Calculations on the 119Sn Mössbauer spectrum of Cs2SnI5Cl (I4mm, tetragonal) with r2SCAN+rVV10 yield a chemical isomer shift of tin relative to SnO2 or CaSnO3 of 1.33 mm/s, a Sn quadrupole splitting of -0.01 mm/s, an EFG tensor eigenvalue Vzz for Sn of 0.122 ×10²¹ V/m² and an EFG asymmetry parameter η at the Sn site of 0.00. Calculations on the 119Sn Mössbauer spectrum of K2CaSn2S4 (C2/m, monoclinic) with r2SCAN+rVV10 yield a chemical isomer shift of tin relative to SnO2 or CaSnO3 of 2.81 mm/s, a Sn quadrupole splitting of 1.49 mm/s, an EFG tensor eigenvalue Vzz for Sn of -17.8 ×10²¹ V/m² and an EFG asymmetry parameter η at the Sn site of 0.22. With r2SCAN, we obtain for the 119Sn Mössbauer spectrum of YPdCuSn2 (I-4m2) a chemical isomer shift of tin relative to SnO2 or CaSnO3 of 1.67 mm/s, a Sn quadrupole splitting of -0.72 mm/s, an EFG tensor eigenvalue Vzz for Sn of 8.56 ×10²¹ V/m² and an EFG asymmetry parameter η at the Sn site of 0.27. With r2SCAN, we obtain for the 119Sn Mössbauer spectrum of Mg6In5Sn (Cmmm, orthorhombic) a chemical isomer shift of tin relative to SnO2 or CaSnO3 of 2.35 mm/s, a Sn quadrupole splitting of 0.67 mm/s, an EFG tensor eigenvalue Vzz for Sn of -8.12 ×10²¹ V/m² and an EFG asymmetry parameter η at the Sn site of 0.09. With r2SCAN, we obtain for the 119Sn Mössbauer spectrum of CsPuSnCl6 (P312, trigonal) a chemical isomer shift of tin relative to SnO2 or CaSnO3 of 4.37 mm/s, a Sn quadrupole splitting of -0.09 mm/s, an EFG tensor eigenvalue Vzz for Sn of 1.13 ×10²¹ V/m² and an EFG asymmetry parameter η at the Sn site of 0.14. With r2SCAN, we obtain for the 119Sn Mössbauer spectrum of YNiCuSn (F-43m) a chemical isomer shift of tin relative to SnO2 or CaSnO3 of 1.43 mm/s and a Sn quadrupole splitting of 0.00 mm/s. Calculations on the 119Sn Mössbauer spectrum of Cs2MnSn3O8 (R3m) with r2SCAN yield a chemical isomer shift of tin relative to SnO2 or CaSnO3 of 0.30 mm/s, a Sn quadrupole splitting of -1.02 mm/s, an EFG tensor eigenvalue Vzz for Sn of 12.3 ×10²¹ V/m² and an EFG asymmetry parameter η at the Sn site of 0.02. With r2SCAN, we obtain for the 119Sn Mössbauer spectrum of Pd14AgSn (P4/mmm, tetragonal) a chemical isomer shift of tin relative to SnO2 or CaSnO3 of 1.44 mm/s, a Sn quadrupole splitting of 0.11 mm/s, an EFG tensor eigenvalue Vzz for Sn of -1.34 ×10²¹ V/m² and an EFG asymmetry parameter η at the Sn site of 0.00. With r2SCAN, we obtain for the 119Sn Mössbauer spectrum of La4Sn2Si (C2/m, monoclinic) a chemical isomer shift of tin relative to SnO2 or CaSnO3 of 1.92 mm/s, a Sn quadrupole splitting of -1.69 mm/s, an EFG tensor eigenvalue Vzz for Sn of 20.2 ×10²¹ V/m² and an EFG asymmetry parameter η at the Sn site of 0.26. Calculations on the 119Sn Mössbauer spectrum of ZrSnTe3 (Pnma, orthorhombic) with r2SCAN+rVV10 yield a chemical isomer shift of tin relative to SnO2 or CaSnO3 of 3.26 mm/s, a Sn quadrupole splitting of 0.64 mm/s, an EFG tensor eigenvalue Vzz for Sn of -7.19 ×10²¹ V/m² and an EFG asymmetry parameter η at the Sn site of 0.67. Calculations on the 119Sn Mössbauer spectrum of Hf5PdSn3 (P63/mcm, hexagonal) with r2SCAN yield a chemical isomer shift of tin relative to SnO2 or CaSnO3 of 1.62 mm/s, a Sn quadrupole splitting of -0.55 mm/s, an EFG tensor eigenvalue Vzz for Sn of 6.60 ×10²¹ V/m² and an EFG asymmetry parameter η at the Sn site of 0.25.